Computed values

r2SCAN+rVV10 run on tetragonal CaCu2O2 in I41/amd finished: unit cell volume = 256.6 Å³, number of formula units Z = 4
r2SCAN+rVV10 run on cubic strontium cyanamide (SrCN2) in Pa-3 finished: unit cell volume (Z = 4) = 250.4 Å³
BEEF-vdW run on cubic boron nitride (BN) in F-43m finished: volume of the unit cell (8 atoms) = 47.69 Å³
PBEsol run on orthorhombic ordered Mg2RuAl0.25In0.75 in Imm2 finished: unit cell volume = 597.2 Å³, number of atoms in the cell = 32, volume per atom = 18.66 Å³
r2SCAN run on hexagonal Eu2PdSi3 in P6/mmm finished: volume of the conventional unit cell (Z = 2) = 256.8 Å³, volume per atom = 21.40 Å³
PBEsol run on tetragonal TiNi2Pd in P4/mmm finished: unit cell volume = 49.45 Å³, number of formula units Z = 1
PBEsol run on trigonal Pb2NH in P-3m1 finished: cell volume = 67.49 Å³, number of formula units Z = 1, volume per atom = 16.87 Å³
PBEsol run on Au8Ag in I4/mmm finished: cell volume V = 305.1 Å³, number of atoms in the cell = 18, volume per atom = 16.95 Å³